{"compound": "orthorhombic EuI2", "space_group": "Pnma", "method": "r²SCAN+rVV10", "S_vib(50 K) [J/(mol K)]": 37.2, "S_vib(100 K) [J/(mol K)]": 79.2, "S_vib(200 K) [J/(mol K)]": 128.1, "S_vib(298 K) [J/(mol K)]": 157.5, "S_vib(600 K) [J/(mol K)]": 209.4, "S_vib(1000 K) [J/(mol K)]": 247.5}
{"compound": "MgSe2O5", "space_group": "Pbcn", "method": "r²SCAN", "S_vib(50 K) [J/(mol K)]": 12.0, "S_vib(100 K) [J/(mol K)]": 42.4, "S_vib(200 K) [J/(mol K)]": 107.2, "S_vib(298 K) [J/(mol K)]": 161.6, "S_vib(600 K) [J/(mol K)]": 280.0, "S_vib(1000 K) [J/(mol K)]": 376.0}
{"compound": "monoclinic ZnMgAgF6", "space_group": "C2/c", "method": "r²SCAN", "S_vib(50 K) [J/(mol K)]": 17.1, "S_vib(100 K) [J/(mol K)]": 60.3, "S_vib(200 K) [J/(mol K)]": 150.3, "S_vib(298 K) [J/(mol K)]": 221.4, "S_vib(600 K) [J/(mol K)]": 365.4, "S_vib(1000 K) [J/(mol K)]": 477.0}
{"compound": "LaAuSb", "space_group": "P63/mmc", "method": "r²SCAN+rVV10", "S_vib(50 K) [J/(mol K)]": 25.2, "S_vib(100 K) [J/(mol K)]": 61.5, "S_vib(200 K) [J/(mol K)]": 108.6, "S_vib(298 K) [J/(mol K)]": 137.4, "S_vib(600 K) [J/(mol K)]": 189.3, "S_vib(1000 K) [J/(mol K)]": 227.4}